Calculated properties

Task: estimate the HSE06+SOC result for 1T-HfSe2.
Answer: relaxation-time-normalized electrical conductivity of the undoped crystal parallel to the a axis at 600 K 0.0013 ×10¹⁸ per Ω m s, relaxation-time-normalized electrical conductivity of the undoped crystal parallel to the a axis at 900 K 0.054 ×10¹⁸ per Ω m s, σcc/τ at zero doping and T = 600 K 0.00041 ×10¹⁸ per Ω m s and σcc/τ at zero doping and T = 900 K 0.018 ×10¹⁸ per Ω m s

Q: What does DFT-r2SCAN give for Zr4GaC2S (P-6m2)?
A: The elastic constant C11 is 300 GPa, the elastic constant C12 is 76.8 GPa, the elastic constant C13 is 82.2 GPa, the elastic constant C33 is 271 GPa and the elastic constant C44 is 110 GPa.

Task: estimate the DFT-r2SCAN result for Np-237 Moessbauer spectrometry of Np2Rh2In (P4/mbm).
Answer: Np isomer shift relative to NpAl2 -7 mm/s

Q: What does r²SCAN+rVV10 give for a cubic ZrB12(110)/orthorhombic MgSiN2(010) stack?
A: The shortest film–substrate distance is 1.45 Å and the interface dipole potential is 1.95 eV.

Q: What does r²SCAN+rVV10 give for Ce4Sb3 (I-43d)?
A: The E_f is -1.2 eV/atom.

Q: What does r²SCAN+rVV10 give for ZrSCl3 (P2/c)?
A: The energy above the convex hull is 63 meV/atom, the cohesive energy per atom is 4.45 eV/atom and the theoretical density is 2.91 g/cm^3.

Q: What does DFT-r2SCAN give for In2GaAlP4 (R3m) (remark: without LO-TO splitting)?
A: The highest Γ-point phonon frequency is 444 cm^-1.

Task: estimate the r²SCAN+SOC result for Tl2AgPaTe4 (P2/m).
Answer: valence-band spin splitting Δv 0.00 meV, α (VB spin splitting) 0.00 eV Å, spin-orbit-induced spin splitting in the conduction band 0.00 meV and linear spin-splitting coefficient of the conduction band 0.00 eV Å

Task: estimate the DFT-r2SCAN result for LaMgSi (I4/mmm).
Answer: La 5d PDOS per atom integrated over occupied states 2.4, occupied La 5d band center relative to the Fermi level -1.83 eV, La 4f PDOS per atom integrated over occupied states 0.1, occupied La 4f band center relative to the Fermi level -1.25 eV, Si 3p PDOS per atom integrated over occupied states 3.4 and occupied Si 3p band center relative to the Fermi level -1.84 eV

Task: estimate the r²SCAN+rVV10 result for amorphous Hf52Si25Zr23 oxide (remark: a learned potential made the glass).
Answer: density (d) 6.748 g/cm^3, Young's modulus 117.753 GPa, cation coordination number (mean) 5.820, mean bond length 2.034 Å and E_form -3.498 eV/atom

Q: What does DFT-r2SCAN give for PdCuAsO (P4/nmm) (at 300 K)?
A: The cubic-to-harmonic force ratio in percent at classical thermal displacements is 24, the four-phonon share of heat-carrying phonon scattering in per cent is 17 and the wave-like tunneling share of κL in percent is 5.

Task: estimate the r²SCAN+rVV10 result for C16H12N2O2 (P-1).
Answer: electron effective mass 2.50 m₀

Q: What does DFT-PBEsol give for Ba2AlNbO6 (Fm-3m) (+2% equibiaxial strain in (111)) (remark: doubtful: the result may have an error that comes from the set-up or the analysis)?
A: The electron effective mass is 1.00 m₀.

Task: estimate the DFT-r2SCAN result for SrY8 (Fmmm).
Answer: shortest Y–Y distance 3.46 Å and minimum Sr–Y interatomic distance 3.70 Å

Task: estimate the DFT-r2SCAN result for the (30-31) facet of TbNi2Ir3 (P6/mmm) (without spin polarization).
Answer: surface energy σ 2.3 J/m²

Q: What does DFT-r2SCAN give for Pt5SnP (P4/mmm)?
A: The bare plasma frequency ωpl is 4.16 eV, the rms band velocity at the Fermi level is 5.61 ×10⁵ m/s, the product of electrical resistivity ρ and carrier mean free path λ is 17.1 ×10⁻¹⁶ Ω m², the lowest plasma frequency ωp is 3.88 eV, the ωp,max is 4.68 eV and the ρλ product along the best axis is 13.3 ×10⁻¹⁶ Ω m².

Task: estimate the r²SCAN+SOC result for Fe3Rh2Pt3 (Immm).
Answer: magnetocrystalline anisotropy coefficient 7.31 MJ/m³, magnetic anisotropy energy (MAE) 1.7 meV per magnetic atom, magnetic anisotropy field HK 14 T, magnetic hardness parameter κ 2.37, theoretical maximum energy product 326 kJ/m³ and spin part of the magnetisation 1.28 T

Task: estimate the r²SCAN+rVV10 result for HgIn2ThBr6 (P1).
Answer: minimum Hg–In interatomic distance 2.76 Å and minimum Th–Br interatomic distance 2.80 Å

Q: What does DFT-r2SCAN give for AgReF6 (R-3)?
A: The E_f is -2.1 eV/atom.

Task: estimate the DFT-r2SCAN result for amorphous Fe73B18Ni9 (remark: a learned potential made the glass; this method failed its lab check).
Answer: phonon contribution to the thermal conductivity at 300 K 0.95 W/m·K

Q: What does DFT-r2SCAN give for Cu6InO8Cl (Fm-3m)?
A: The total magnetic moment per atom is 0.1 μB/atom.

Q: What does r²SCAN+rVV10 give for C2H7N3S (P21/c)?
A: The energy above the convex hull is 158 meV/atom, the cohesive energy per atom is 3.92 eV/atom and the theoretical density is 1.50 g/cm^3.

Task: estimate the r²SCAN with HSE06 band edges result for the Si_i defect in Ru3Al2Si3 (P-1) (at the allowed chemical potentials that minimize its formation energy) (remark: further charges may be stable).
Answer: defect formation energy E^f for a mid-gap Fermi level 3.81 eV

Q: What does r²SCAN+rVV10 give for Co3PtSe8 (C2/m)?
A: The mean imaginary dielectric constant ε₂ due to interband transitions at wavelengths of 800 to 2500 nm is 24.

Q: What does DFT-r2SCAN give for rocksalt CdS?
A: The dE_g/dT at 300 K is 0.40 meV/K, the band gap ZPR is -30 meV, the ΔEg at 300 K relative to the static-lattice gap is 77 meV, the temperature-induced bandgap shift from 0 K to 300 K is 107 meV and the average high-frequency dielectric constant ε∞ is 7.80.
As measured, CdS (P63mc) has an electronic permittivity of 5.23.

Task: estimate the rMS-RPBEl result for Cd4STe3 (I-42m).
Answer: E_f -0.5 eV/atom

Task: estimate the DFT-r2SCAN result for MgMn2Au9 (P4/mmm).
Answer: Mg-site Vzz -0.04 ×10²¹ V/m², Mn-site Vzz 0.07 ×10²¹ V/m², ηQ(Mn) 0.22, Mn quadrupolar coupling constant CQ (absolute value) 0.544 MHz and maximum manganese nuclear quadrupole resonance (NQR) frequency 0.162 MHz

Q: What does DFT-r2SCAN give for ScCoPtGa (F-43m)?
A: The cell volume per atom is 15 A^3/atom.

Task: estimate the HISS result for Ag2InAuSn2 (P-4m2).
Answer: calculated VBM–CBM gap 0.0 eV

Task: estimate the r²SCAN+DMFT at 600 K with a fixed double counting, paramagnetic result for Sc3Co4Pd2In3 (P-3m1) (double counting: fixed, bands: r2scan, kelvin: 600).
Answer: paramagnetic DMFT band gap 0.0 eV, largest screened local moment along one axis from paramagnetic DMFT 0.60 μ_B and largest instantaneous local magnetic moment along one axis from DMFT 1.49 μ_B

Task: estimate the PBEsol+DMFT result for CaMo2O6 (C2/m).
Answer: calculated VBM–CBM gap 0.6 eV

Q: What does DFT-r2SCAN give for HfRh (Pnma)?
A: The DOS at EF with SOC is 0.38 per eV per atom and the E_coh with spin-orbit coupling is 6.56 eV/atom.